DFT results

| Formula | Symmetry | Theory | Energy gap E_g including the 4f states at the r2SCAN+U level [eV] |
|---|---|---|---|
| EuTe (europium monotelluride) | P6₃/mmc | r2SCAN+U, with Eu²⁺ and U = 5 eV | 0.92 |
| EuBe2Si2O7 | C2 | r2SCAN+U, with Eu²⁺ and U = 5 eV | 3.99 |
| CsEuF3 | Pnma | r2SCAN+U, with Eu²⁺ and U = 5 eV | 2.25 |